Calculations on NbTa (space group P2_1/m, #11) with HSE06 hybrid DFT yield a unit cell volume of 72.07 Å³ and a number of formula units Z of 2.
With HSE06 hybrid DFT, we obtain for Mg2SrSb2O8 (space group R-3, #148) a unit cell volume (hexagonal axes, 39 atoms) of 531.4 Å³.
With r2SCAN meta-GGA, we obtain for ordered CaMgAu2Al0.5Ga0.5 (space group C222, #21) a unit cell volume (20 atoms) of 422.8 Å³ and a volume per atom of 21.14 Å³.
With r2SCAN meta-GGA, we obtain for zinc-blende ZnS (space group F-43m) a unit cell volume (Z = 4) of 156.3 Å³.
With r2SCAN meta-GGA, we obtain for V2YTbO8 (space group I-4m2, #119) a unit cell volume (24 atoms) of 320.9 Å³.
With Stillinger-Weber (force field), we obtain for ZnCdTe2 (space group R3m, #160) a unit cell volume (hexagonal axes) of 372.2 Å³ and a number of formula units Z of 3.
With GGA-PBE, we obtain for Ti2HfCN2 (space group I4mm, #107) a unit cell volume (Z = 2) of 127.5 Å³.
With r2SCAN+rVV10, we obtain for ordered Cd0.8Zn0.2Te (space group R3m, #160) a unit cell volume (hexagonal axes) of 999.6 Å³, a number of atoms in the cell of 30 and a volume per atom of 33.32 Å³.